| crystal | space group | method | result |
|---|---|---|---|
| monoclinic TlTeI3 | P21/c, monoclinic | HSE06 hybrid DFT | unit cell volume (Z = 4) 931.2 Å³; volume per atom 46.56 Å³ |
| trigonal Ni2TeO6 | P312, trigonal | r2SCAN meta-GGA | volume of the conventional unit cell (Z = 1) 108.4 Å³; volume per atom 12.04 Å³ |
| trigonal Pr2N | P-3m1, trigonal | r2SCAN meta-GGA | cell volume (Z = 1) 76.38 Å³ |
| tetragonal W3Pt2Ni | P4/mmm, tetragonal | HSE03 | cell volume V 86.62 Å³; number of formula units Z 1; volume per atom 14.44 Å³ |
| monoclinic Ca2AuCu3 | Cm, monoclinic | PET-OMat-S (machine-learned potential) | cell volume V (12 atoms) 235.2 Å³ |
| orthorhombic InBiO4 | Cmmm, orthorhombic | DFT (PBEsol) | unit cell volume 161.6 Å³; number of atoms in the cell 12; volume per atom 13.46 Å³ |
| triclinic K6Ni5Mn6O23 | P1, triclinic | r2SCAN+U | conventional cell volume (40 atoms) 508.4 Å³ |
| B2Al2NAs3 | C2 | HISS | unit-cell volume 232.0 Å³; number of atoms in the cell 16 |
| tetragonal NaTl4In5Se10 | I4/m, tetragonal | r2SCAN+rVV10 | conventional cell volume 2186 Å³; number of formula units Z 4 |
| tetragonal Cu2NiSn | P4/mmm, tetragonal | rMS-RPBEl | unit cell volume 53.95 Å³; number of formula units Z 1 |
| orthorhombic RuNi5Cu2Al8 | Cmmm, orthorhombic | DFT (PBEsol) | cell volume (Z = 2) 390.3 Å³; volume per atom 12.20 Å³ |
| hexagonal CrSi2 | - | DFT (PBEsol) | cell volume 104.2 Å³; number of formula units Z 3 |